Calculated properties

MnRh3 (Pmmn, orthorhombic) by DFT (r2SCAN) → unit cell volume (8 atoms) 110.1 Å³, volume per atom 13.76 Å³
Pt3Zn3Sn2 (R3m, rhombohedral) by RPBE → volume of the conventional unit cell (hexagonal axes, Z = 3) 488.6 Å³, volume per atom 20.36 Å³
PtSb2 (Fm-3m) by hybrid DFT (HSE06) → cell volume (12 atoms) 284.2 Å³, volume per atom 23.69 Å³
Ni9PdAl2 (P4/mmm, tetragonal) by DFT (r2SCAN) → unit cell volume (Z = 1) 134.8 Å³, volume per atom 11.23 Å³
In2Ga2PAs3 (Pm, monoclinic) by PET-OMat-S (machine-learned potential) → unit-cell volume 206.5 Å³, number of atoms in the cell 8
TiIr (Pmma) by hybrid DFT (HSE06) → volume of the unit cell (Z = 2) 59.78 Å³
double perovskite Sr2YbIrO6 by DFT (r2SCAN) → unit cell volume (20 atoms) 269.6 Å³
Ba5YC6 (C2/m, monoclinic) by DFT (PBEsol) → cell volume V 536.9 Å³, number of atoms in the cell 24, volume per atom 22.37 Å³